Simulation summary

According to r2SCAN meta-GGA, La2PdPtCu (space group P2_1/m) has a unit-cell volume of 229.1 Å³, a number of formula units Z of 2 and a volume per atom of 22.91 Å³. According to r2SCAN meta-GGA, Na4MgSi2Se6 (space group C2) has a unit-cell volume of 609.4 Å³ and a number of atoms in the cell of 26. According to PET-OMat-S (machine-learned potential), ordered CsNa1.5Li0.5As (space group Pm) has a unit-cell volume of 266.4 Å³ and a number of atoms in the cell of 8. At the GFN1-xTB (tight binding) level, In4PAs3 (space group Pmm2) shows a unit-cell volume of 221.3 Å³ and a number of formula units Z of 1.